Simulation summary

Q: What does DFT (PBEsol) give for Hg2Zn4SSe5 (Cm)?
A: The volume of the unit cell is 573.0 Å³ and the number of formula units Z is 2.

Q: What does r2SCAN meta-GGA give for MgCd2HgSe4 (Pmm2)?
A: The unit cell volume is 226.8 Å³ and the number of formula units Z is 1.

Task: estimate the DFT (PBE) result for trigonal RbZr₂F₉ (P321).
Answer: conventional cell volume (12 atoms) 260.4 Å³

Q: What does DFT (PBEsol) give for cooperite (PtS)?
A: The unit-cell volume is 73.06 Å³, the number of formula units Z is 2 and the volume per atom is 18.26 Å³.

Task: estimate the revPBE+D3 result for rhombohedral CdCl₂ (R3̄m).
Answer: cell volume V (hexagonal axes) 223.1 Å³, number of atoms in the cell 9 and volume per atom 24.79 Å³

Q: What does rigid-ion Morse (force field) give for tetragonal SrCaZrTiO₆ (P4̄2c)?
A: The unit cell volume (20 atoms) is 254.3 Å³.

Task: estimate the HSE06 hybrid DFT result for Hf3N4 (R-3m).
Answer: unit cell volume (hexagonal axes) 251.7 Å³ and number of formula units Z 3

Q: What does DFT (PBE) give for Ni4Si2P (Pnma)?
A: The cell volume (28 atoms) is 323.1 Å³.

Task: estimate the DFT (PBE) result for orthorhombic Cd₄SSe₃ (Pmmm).
Answer: conventional cell volume 184.1 Å³ and number of formula units Z 1

Task: estimate the r2SCAN meta-GGA result for monoclinic Ga₂BNP₂ (Cm).
Answer: unit cell volume 170.1 Å³ and number of atoms in the cell 12

Task: estimate the r2SCAN meta-GGA result for hexagonal ScSe (P6₃/mmc).
Answer: unit cell volume 163.0 Å³ and number of atoms in the cell 8

Task: estimate the r2SCAN meta-GGA result for monoclinic Li₄SiGeS₆ (Cm).
Answer: conventional cell volume 470.8 Å³ and number of atoms in the cell 24

Task: estimate the HSE06 hybrid DFT result for tetragonal CsMgP (P4/nmm).
Answer: unit cell volume 177.4 Å³ and number of formula units Z 2

Q: What does r2SCAN meta-GGA give for monoclinic BaMgSn₂O₆ (C2/m)?
A: The cell volume V (20 atoms) is 321.0 Å³.

Q: What does DFT (PBE) give for tetragonal CaPbRu₂O₆ (P4/mmm)?
A: The unit-cell volume (Z = 1) is 123.7 Å³.

Q: What does r2SCAN meta-GGA give for monoclinic Be₂Sn₂SbP₃ (C2)?
A: The unit cell volume is 347.5 Å³ and the number of formula units Z is 2.